Calculated properties

Cu2MgS3SeSi (space group #8), fluorine atom occupying a sulfur lattice site, 2a site at (0.89, 0, 0.73) / HSE / trap level Et − Ev (+/-) 1.62 eV / trap depth Ec − Et (+/-) 1.06 eV
3C-SiC (space group F-43m), B on Si's site next to C on Si's site / r²SCAN / trap level Et − Ev (+/0) 0.06 eV / trap level Et − Ev (0/-) 0.60 eV
B6Ge2O16Sr3 (space group #2), lithium atom occupying a strontium lattice site, 1a site at (0, 0, 0) / DD-RSH-CAM (remark: further charges may be stable) / trap level Et − Ev (0/-) 2.75 eV / trap depth Ec − Et (0/-) 6.20 eV
AgIrO8S2 (space group #12), iridium self-interstitial / r2SCAN with HSE06 band edges (remark: further charges may be stable) / trap level Et − Ev (3+/2+) 0.07 eV / trap depth Ec − Et (3+/2+) 3.56 eV / trap level Et − Ev (2+/0) 0.23 eV / trap depth Ec − Et (2+/0) 3.40 eV / trap level Et − Ev (0/-) 3.02 eV / trap depth Ec − Et (0/-) 0.61 eV
perovskite yttrium scandate, missing yttrium atom / r2SCAN with HSE06 band edges / trap level Et − Ev (+/-) 1.25 eV / trap depth Ec − Et (+/-) 5.08 eV / trap level Et − Ev (-/2-) 1.39 eV / trap depth Ec − Et (-/2-) 4.94 eV / trap level Et − Ev (2-/3-) 1.59 eV / trap depth Ec − Et (2-/3-) 4.74 eV
zinc oxide (ZnO), complex of a gallium atom occupying a zinc lattice site and a nitrogen atom occupying an oxygen lattice site / r²SCAN / trap level Et − Ev (+/0) -0.09 eV
Bi2Ge2S5 (space group #164), missing sulfur atom, 1a site at (0, 0, 0) / r2SCAN+rVV10 with HSE06 band edges (remark: further charges may be stable; By its imaginary polar vibration the perfect crystal would distort at 0 K, and these numbers are for the undistorted form) / trap level Et − Ev (2+/+) 0.98 eV / trap depth Ec − Et (2+/+) 0.00 eV / trap level Et − Ev (+/0) 0.98 eV / trap depth Ec − Et (+/0) 0.00 eV
lithium peroxide (Li2O2) (space group #189), missing lithium atom, 3g site at (0.64, 0, 0.5) / HSE (remark: further charges may be stable) / trap level Et − Ev (0/-) 0.83 eV / trap depth Ec − Et (0/-) 3.40 eV
Y4Al2O9 (space group P21/c), Al vacancy, site 4e at 0.09 0.68 0.38 / HSE (remark: further charges may be stable) / trap level Et − Ev (3+/2+) 0.81 eV / trap depth Ec − Et (3+/2+) 5.31 eV / trap level Et − Ev (2+/+) 1.21 eV / trap depth Ec − Et (2+/+) 4.92 eV / trap level Et − Ev (+/0) 1.85 eV / trap depth Ec − Et (+/0) 4.27 eV
monoclinic zirconia (space group #14), complex of a niobium atom occupying a zirconium lattice site and a scandium atom occupying a zirconium lattice site / r²SCAN / trap level Et − Ev (0/-) 3.44 eV / trap level Et − Ev (-/2-) 3.90 eV
Y3Cu3Sb4 (space group I-43d), Sb vacancy / r2SCAN with HSE06 band edges / trap level Et − Ev (0/-) 0.27 eV / trap depth Ec − Et (0/-) 0.36 eV
antimony trisulfide (Sb2S3) (space group #12), antimony self-interstitial / HSE / trap level Et − Ev (3+/+) 0.94 eV / trap depth Ec − Et (3+/+) 0.67 eV
zirconium trisulfide (ZrS3) (space group #63), bromine atom occupying a sulfur lattice site, on the 4c site with fractional coordinates (0, 0.72, 0.25) / HSE (remark: further charges may be stable) / trap level Et − Ev (+/-) 1.63 eV / trap depth Ec − Et (+/-) 0.20 eV
Ag3BiO3 (space group I41), Co on Bi's site, site 8b at 0.1 0.78 0.63 / DD-RSH-CAM / trap level Et − Ev (0/-) 1.30 eV / trap depth Ec − Et (0/-) 1.68 eV / trap level Et − Ev (-/4-) 2.74 eV / trap depth Ec − Et (-/4-) 0.23 eV
zinc indium aluminum oxide (ZnInAlO4) (space group #63), manganese atom occupying a zinc lattice site / HSE / trap level Et − Ev (+/0) 1.07 eV / trap depth Ec − Et (+/0) 2.26 eV
cubic ruthenium ditelluride, fluorine atom occupying a tellurium lattice site / r2SCAN with HSE06 band edges / trap level Et − Ev (+/0) 0.73 eV / trap depth Ec − Et (+/0) 0.01 eV
corundum (alumina), complex of an yttrium atom occupying an aluminum lattice site and a zinc atom occupying an aluminum lattice site / HSE / trap level Et − Ev (2+/+) 0.11 eV / trap depth Ec − Et (2+/+) 8.00 eV / trap level Et − Ev (+/0) 0.67 eV / trap depth Ec − Et (+/0) 7.44 eV / trap level Et − Ev (0/-) 1.26 eV / trap depth Ec − Et (0/-) 6.85 eV
xenotime-type scandium arsenate, magnesium atom occupying a scandium lattice site / r2SCAN with HSE06 band edges / trap level Et − Ev (0/-) 1.10 eV / trap depth Ec − Et (0/-) 4.90 eV
magnesium hafnium oxide (MgHf2O5) (space group #63), missing hafnium atom / r2SCAN with HSE06 band edges / trap level Et − Ev (3-/4-) 4.03 eV / trap depth Ec − Et (3-/4-) 2.42 eV
scandium gallium nitride (ScGa7N8) (space group #8), zirconium atom occupying a scandium lattice site / HSE / trap level Et − Ev (+/0) 3.36 eV / trap depth Ec − Et (+/0) 0.03 eV
lutetium gallium sulfide (Lu5GaS9) (space group #2), erbium atom occupying a lutetium lattice site, 2i site at (0.25, 0.49, 0.01) / r2SCAN with HSE06 band edges (remark: 4f levels left out) / trap level Et − Ev (+/0) 0.10 eV / trap depth Ec − Et (+/0) 2.66 eV
copper gold selenide (CuAuSe4) (space group #11), iodine atom occupying a selenium lattice site, Wyckoff 2e, x = 0.65, y = 0.25, z = 0.07 / DD-RSH-CAM (remark: further charges may be stable) / trap level Et − Ev (+/0) 0.38 eV / trap depth Ec − Et (+/0) 0.02 eV
defect chalcopyrite zinc thiogallate (space group #82), missing sulfur atom / r2SCAN with HSE06 band edges (remark: further charges may be stable) / trap level Et − Ev (2+/0) 1.24 eV / trap depth Ec − Et (2+/0) 2.31 eV / trap level Et − Ev (0/2-) 2.85 eV / trap depth Ec − Et (0/2-) 0.69 eV
indium molybdenum oxide (In6MoO12) (space group #148), nitrogen atom occupying an oxygen lattice site, 18f lattice site located at 0.02, 0.18, 0.88 / r2SCAN with HSE06 band edges (remark: further charges may be stable) / trap level Et − Ev (3+/-) 2.02 eV / trap depth Ec − Et (3+/-) 1.65 eV
Y2MoO3(SeO3)3 (space group P-1), Mg on Y's site, site 2i at 0.27 0.36 0.49 / r2SCAN with HSE06 band edges / trap level Et − Ev (0/-) 1.10 eV / trap depth Ec − Et (0/-) 3.09 eV
Ag2BiSbSe4 (space group #74), lead atom occupying a bismuth lattice site / r2SCAN with HSE06 band edges / trap level Et − Ev (0/-) 0.00 eV / trap depth Ec − Et (0/-) 0.66 eV
Ga2Se4Te (space group #87), phosphorus atom occupying a selenium lattice site / HSE / trap level Et − Ev (+/0) 0.10 eV / trap depth Ec − Et (+/0) 2.10 eV / trap level Et − Ev (0/-) 0.39 eV / trap depth Ec − Et (0/-) 1.81 eV
zinc-blende GaAs (space group F-43m), Si on Ga's site next to a vacancy of As / HSE (remark: Si_Ga–v_As(-1) can rearrange into a lower defect; Si_Ga–v_As(-2) can rearrange into a lower defect; Si_Ga–v_As can rearrange into a lower defect; at or just beyond a band edge in HSE06) / trap level Et − Ev (-/2-) 1.45 eV / trap depth Ec − Et (-/2-) -0.10 eV
P2S7 (space group #14), hydrogen in an interstitial position / HSE / trap level Et − Ev (+/-) 1.63 eV / trap depth Ec − Et (+/-) 1.33 eV
strontium calcium oxide (SrCa3O4) (space group #221), hydrogen in an interstitial position / HSE / trap level Et − Ev (+/-) 3.46 eV / trap depth Ec − Et (+/-) 1.57 eV
B6Ba6O18SrZr (space group #148), hydrogen in an interstitial position / HSE / trap level Et − Ev (+/-) 3.53 eV / trap depth Ec − Et (+/-) 2.34 eV
copper magnesium gallium sulfide (CuMg2GaS4) (space group #121), nitrogen atom occupying a sulfur lattice site / DD-RSH-CAM (remark: further charges may be stable) / trap level Et − Ev (0/-) 2.35 eV / trap depth Ec − Et (0/-) 1.60 eV